| compound | space group | case | functional | remark | me* [m₀] |
|---|---|---|---|---|---|
| Sr₂Pb₂Cu₃CmO₈ | No. 10 | - | DFT-r2SCAN | - | 0.98 |
| K₄Au₂PBi | No. 38 | +1% [100] uniaxial strain | LMBJ | - | 0.47 |
| MgIn2Se4 | P-42m | - | r2SCAN+rVV10 | - | 0.18 |
| Ga₂CS | No. 122 | lattice fixed to that of Al₂CS | DFT (LDA) | - | 0.33 |
| Co3O2F4 | P21/c | - | r2SCAN+U | - | 17.00 |
| Ag₃LaGa₂O₆ | No. 12 | - | DFT (LDA) | - | 0.38 |
| LaBiSnO₆ | No. 163 | - | DFT-r2SCAN | - | 0.63 |
| C₁₅H₃₀O₄ | No. 1 | - | r2SCAN+rVV10 | - | 1.30 |
| MgTl2SnS4 | I-42m | - | DFT-r2SCAN | - | 0.36 |
| Ga₈TeSe₇ | No. 156 | - | GLLB-SC | - | 0.15 |
| Sr₂EuFeO₅ | No. 69 | - | r2SCAN+U | - | 19.00 |
| MgZn₃S₄ | No. 215 | - | DFT-HSE06 | - | 0.21 |
| HfSnS₄ | No. 15 | - | DFT-r2SCAN | - | 0.61 |
| RaSi4O9 | P-6c2 | - | DFT-r2SCAN | - | 0.50 |
| Ba₂BeSb₂ | No. 72 | - | r2SCAN+rVV10 | - | 0.43 |
| CS2 | P42/mnm | - | HSE06+D3 | - | 1.53 |
| Zn₄STe₃ | No. 156 | - | PBEsol+D3(BJ) | - | 0.14 |
| RbIF₆ | No. 166 | - | DFT (LDA) | doubtful | 4.19 |
| C10H10Cl2CdN6O2 | P-1 | +2.4% biaxial strain in the (001) plane, other dimensions held | rVV10 | doubtful | 4.35 |
| NiPtF6 | R-3 | - | r2SCAN+U | - | 4.60 |
| Ba₅SrS₃I₆ | No. 8 | - | r2SCAN+D3(BJ) | doubtful | 0.86 |
| C₄H₁₀O₆Zn | No. 15 | - | r2SCAN+rVV10 | - | 1.60 |
| Cd₂Zn₃Se₅ | No. 119 | - | DFT-HSE06 | - | 0.12 |
| ScZn₂SbS₃O₃ | No. 1 | - | r2SCAN+rVV10 | - | 1.03 |